r²SCAN predicts that Zr₂Pt₂InBi (I-42d) has an energy above hull of 0.0 meV/atom, a cohesive energy of 5.54 eV/atom, a density of 11.12 g/cm³ and a formation energy with spin-orbit coupling of -0.944 eV/atom.
r²SCAN+U gives Li2Ni(CO3)2 (P21/c) an energy above hull of 55 meV/atom and a density of 2.91 g/cm³.
r²SCAN+rVV10 gives Ba₄O₃ (P-43m) an energy above hull of 123 meV/atom, a cohesive energy of 4.80 eV/atom and a density of 4.53 g/cm³.
r²SCAN+rVV10 predicts that C4H16B5NO11 (P1) has an energy above hull of 43 meV/atom, a cohesive energy of 4.93 eV/atom and a density of 1.53 g/cm³.